{"formula": "monolayer ZrNCl/Hf (0001)", "xc": "r2SCAN+rVV10", "remark": "the sheet didn't stay whole", "energy per unit area to separate the interface into unrelaxed slabs [J/m^2]": 1.12, "interlayer distance [angstrom]": 2.53, "contact work function [eV]": 4.57, "vacuum level with the sheet relative to that without it [eV]": -0.160}
{"formula": "monolayer SnO/AuIn2 (111)", "xc": "r2SCAN+rVV10", "energy per unit area to separate the interface into unrelaxed slabs [J/m^2]": 0.443, "interlayer distance [angstrom]": 2.746, "contact work function [eV]": 4.166, "vacuum level with the sheet relative to that without it [eV]": -0.315}